First-principles data

Sb5 Si1 Ti10 (I422, tetragonal) was studied in PBEsol, quasi-harmonic to first order, at constant pressure, with the electrons' part, if any, where its molar heat capacity Cp at 300 K using the PBEsol functional equals 386 J/(mol K).

Ba2 Ni1 O6 U1 (Fm-3m, cubic) was studied in PBEsol, quasi-harmonic to first order, at constant pressure, with the electrons' part, if any, where its molar heat capacity Cp at 300 K using the PBEsol functional equals 216 J/(mol K).

Within PBEsol, quasi-harmonic to first order, at constant pressure, with the electrons' part, if any, Li1 O2 Ti1 (I41/amd, tetragonal) is found to have a molar heat capacity Cp at 300 K using the PBEsol functional of 77.6 J/(mol K).

Within PBEsol, quasi-harmonic to first order, at constant pressure, with the electrons' part, if any, Ta2Co6B (Fm-3m) is found to have a molar heat capacity Cp at 300 K using the PBEsol functional of 200.7 J/(mol K).

Within PBEsol, quasi-harmonic to first order, at constant pressure, with the electrons' part, if any, Sc5Si2Te2 (Cmce) is found to have a molar heat capacity Cp at 300 K using the PBEsol functional of 216.9 J/(mol K).

Within PBEsol, quasi-harmonic to first order, at constant pressure, with the electrons' part, if any, WRu3 (P63/mmc) is found to have a molar heat capacity Cp at 300 K using the PBEsol functional of 97.6 J/(mol K).

Within PBEsol, quasi-harmonic to first order, at constant pressure, with the electrons' part, if any, NaGaTe2 (I4/mcm) is found to have a molar heat capacity Cp at 300 K using the PBEsol functional of 100.8 J/(mol K).

Within PBEsol, quasi-harmonic to first order, at constant pressure, with the electrons' part, if any, L10 MnPd is found to have a molar heat capacity Cp at 300 K using the PBEsol functional of 48.2 J/(mol K).